Calculations on W_{i} in ZB gallium monoarsenide (under the most favorable growth conditions for the defect) with r2SCAN with HSE06 band edges yield a midgap formation energy of 5.00 eV.